PBEsol run on Zr₇Zn in No. 35 finished: formation energy = -0.02 eV/atom
r2SCAN run on SrInGa in No. 62 finished: formation energy = -0.56 eV/atom
r2SCAN run on BaAg₂SiS₄ in No. 23 finished: formation energy = -1.07 eV/atom
PBE run on Ti₂CoBe in No. 225 finished: formation energy = -0.21 eV/atom
PBE0 run on Cs₆LaSc(AsO₄)₄ in No. 12 finished: formation energy = -2.06 eV/atom
r2SCAN run on TlNbWO₆ in No. 74 finished: formation energy = -2.35 eV/atom
r²SCAN+rVV10 run on BaSn2OF4 in I4/mmm finished: formation energy = -2.79 eV/atom
r²SCAN+rVV10 run on Cs2NaMn3P3 in P4/nmm finished: formation energy = -0.69 eV/atom
rev-vdW-DF2 run on Zr₂Te₃Br in No. 156 finished: formation energy = -0.97 eV/atom
r²SCAN+rVV10 run on Y₂Ni₂I in No. 164 finished: formation energy = -0.68 eV/atom
rev-vdW-DF2 run on AgNb2S4 in P3m1 finished: formation energy = -0.98 eV/atom
PET-MAD-S 1.6 (machine-learned potential) run on Al₄AsBi₃ in No. 115 finished: formation energy = -0.11 eV/atom
r2SCAN run on NaAlB₂O₅ in No. 9 finished: formation energy = -2.69 eV/atom
optB86b-vdW run on Ti₄CCl₄ in No. 164 finished: formation energy = -1.48 eV/atom
r2SCAN run on Ba₃Dy₄O₉ in No. 146 finished: formation energy = -3.50 eV/atom
PET-OMAD-S (machine-learned potential) run on Li₂HCl in No. 127 finished: formation energy = -0.90 eV/atom
PBE run on Rb₂Sn₂O₃ in No. 59 finished: formation energy = -1.41 eV/atom
r2SCAN run on CaLaCd₂ in No. 225 finished: formation energy = -0.42 eV/atom
r2SCAN run on NaBH₄S₄ in No. 82 finished: formation energy = -0.47 eV/atom
PET-OMat-S (machine-learned potential) run on ReAl₂ in No. 194 finished: formation energy = 0.18 eV/atom
r2SCAN run on CaCu₃Ru₄O₁₂ in No. 204 finished: formation energy = -1.28 eV/atom
r²SCAN+U run on LiCoPO₄ in No. 7 finished: formation energy = -2.28 eV/atom
PBEsol run on CoPtCuAl₃ in No. 99 finished: formation energy = -0.59 eV/atom
PBE run on TiTaRu₂ in No. 123 finished: formation energy = -0.53 eV/atom
r2SCAN run on BaZnSiO4 in I-4 finished: formation energy = -2.75 eV/atom
r2SCAN run on Cr2TeSeI in Pnma finished: formation energy = -0.59 eV/atom
r2SCAN run on YB₂C₂ in No. 127 finished: formation energy = -0.54 eV/atom
r2SCAN run on Zr₂InC MAX phase finished: formation energy = -0.83 eV/atom
SevenNet-l3i5 (machine-learned potential) run on NaHF₂ in No. 166 finished: formation energy = -2.28 eV/atom; vs experiment: formation enthalpy -216.6 kcal/mol (298 K)
r2SCAN run on KPtTl in Pnma finished: formation energy = -0.26 eV/atom
PBE run on Cs₂KCl in No. 166 finished: formation energy = -0.96 eV/atom
PBEsol run on K₂CuBr₄ in No. 123 finished: formation energy = -1.24 eV/atom